Computed values

| crystal | space group | case | method | result |
|---|---|---|---|---|
| Th2CmO6 | P-3m1 | - | r2SCAN meta-GGA | site moments (Cm) 5.93 μB |
| SiC2N4 (111) (Pn-3m)/GaAsO4 (0001) (P3121) | - | - | r²SCAN+rVV10 | shortest distance across 1.63 Å |
| orthorhombic TiNbN | Pmmn | - | r2SCAN meta-GGA | nearest neighbours (Ti–N) 2.06 Å; nearest neighbours (Nb–N) 2.19 Å |
| orthorhombic TiAl2 | Cmmm | neutral missing titanium atom, Ti-rich | r2SCAN meta-GGA | formation energy 2.29 eV |